| compound | space group | method | max. AOFM for longitudinal acoustic waves [10⁻¹⁵ s³/kg] | maximum Brillouin figure of merit n⁷p²/(ρv) [10⁻⁹ m² s/kg] | dn_avg/dP [10⁻³ per GPa] | stress-optical constant C_max [per TPa] |
|---|---|---|---|---|---|---|
| BaK₂O₂ | P-3m1, No. 164 | r2SCAN+rVV10 | 1.80 | 35.1 | 3.67 | 14.24 |